| formula | symmetry | case | method | remark | result |
|---|---|---|---|---|---|
| NiCuF<sub>5</sub> | #2 | (100) face, F termination above F and F and, on the other side, F termination above F and CuNi | DFT (r2SCAN) | The work function lies outside the usual range, so it may be wrong | mean surface energy 0.41 J/m²; mean tensile surface stress averaged over directions 0.3 N/m |
| LuIr3B2 | P6/mmm | (10-10) surface, ending in LuIr over B and, on the other side, ending in B over 2 Ir | DFT (r2SCAN) | - | mean surface energy 2.26 J/m²; mean tensile surface stress averaged over directions 1.2 N/m |
| CoLaSb<sub>2</sub> | #129 | (001) face, 2 Sb termination above La and, on the other side, La termination above Sb | DFT (r2SCAN) | - | mean surface energy 0.87 J/m²; mean tensile surface stress averaged over directions -0.2 N/m |
| Ir<sub>2</sub>Mn | #8 | (001) face, Ir termination above Mn and, on the other side, Ir termination above Ir and Mn | DFT (r2SCAN) | - | mean surface energy 2.49 J/m²; mean tensile surface stress averaged over directions 2.9 N/m |
| SmCoGa5 | P4/mmm | (101) surface, ending in Sm over Ga and, on the other side, ending in Ga over Ga and CoGa | DFT (r2SCAN) | - | mean surface energy 1.36 J/m²; mean tensile surface stress averaged over directions 1.7 N/m |
| Cu<sub>2</sub>LuSi<sub>2</sub> | #139 | (101) face, Cu termination above Si and, on the other side, Lu termination above Cu | DFT (r2SCAN) | - | mean surface energy 1.81 J/m²; mean tensile surface stress averaged over directions 0.7 N/m |
| Sn<sub>2</sub>Cd<sub>2</sub>Sb<sub>3</sub>P | #5 | (001) face, Sb termination above Cd and, on the other side, Cd termination above Sb | r2SCAN+rVV10 | - | mean surface energy 0.62 J/m²; mean tensile surface stress averaged over directions 1.3 N/m |
| Al<sub>2</sub>MgCaBa<sub>2</sub>F<sub>14</sub> | #15 | (001) face, a half layer of Ca termination above F | DFT (r2SCAN) | - | mean surface energy 0.71 J/m²; filled surface states above valence top 0.72 eV; empty surface states below conduction bottom 1.11 eV; mean tensile surface stress averaged over directions -0.1 N/m |
| cubic tetranickel nitride | - | (100) face, 2 Ni termination above Ni<sub>2</sub>N and, on the other side, Ni<sub>2</sub>N termination above 2 Ni | DFT (r2SCAN) | - | mean surface energy 1.70 J/m²; mean tensile surface stress averaged over directions 3.3 N/m |
| Ca2Pd3In | R-3m | (10-11) surface, ending in Pd over Ca and, on the other side, ending in Ca over Pd2In | DFT (r2SCAN) | - | mean surface energy 1.05 J/m²; mean tensile surface stress averaged over directions 1.4 N/m |
| Ni<sub>5</sub>Pr | #191 | (0001) face, PrNi<sub>2</sub> termination above 3 Ni and, on the other side, 3 Ni termination above PrNi<sub>2</sub> | DFT (r2SCAN) | - | mean surface energy 2.07 J/m²; mean tensile surface stress averaged over directions 1.6 N/m |
| GaNiHf | #189 | (11-20) face, a half layer of Ga termination above 2 Ga and, on the other side, a half layer of Ga termination above 2 Hf | DFT (r2SCAN) | - | mean surface energy 2.32 J/m²; mean tensile surface stress averaged over directions 1.3 N/m |